First-principles data

| Formula | Symmetry | Theory | Remark | Result |
|---|---|---|---|---|
| Cu2CdSiSe2S2 | #42 | r²SCAN | signs depend on the cell's orientation | d15 -5.5 pC/N; d24 7.7 pC/N; d31 -2.2 pC/N; d32 1.4 pC/N; d33 2.3 pC/N |
| SrSnTeO6 | P312 | r²SCAN | signs depend on the cell's orientation | d14 -0.1 pC/N; d22 1.4 pC/N |
| Pb2TiO(SeO3)2ClF | #4 | r²SCAN | signs depend on the cell's orientation | d14 -9.5 pC/N; d16 -1.1 pC/N; d21 9.8 pC/N; d22 -17.7 pC/N; d23 -8.1 pC/N; d25 -9.6 pC/N |
| Cs3Ta(O2)4 | I-42m | r²SCAN | signs depend on the cell's orientation | d14 -6.5 pC/N; d36 -23.5 pC/N |
| Sr2Al2GeO7 | P21 | r²SCAN | signs depend on the cell's orientation | d14 -0.3 pC/N; d16 0.8 pC/N; d21 0.0 pC/N; d22 0.0 pC/N; d23 -0.5 pC/N; d25 6.1 pC/N |
| In2Te3 | #9 | r2SCAN+rVV10 and r2SCAN | signs depend on the cell's orientation | d31 4.9 pC/N; d32 1.2 pC/N; d33 -1.3 pC/N; d35 -7.2 pC/N |
| BiCr3(BO3)4 | #155 | r2SCAN+U and HSE06 | signs depend on the cell's orientation | d11 2.0 pC/N; d14 -5.0 pC/N |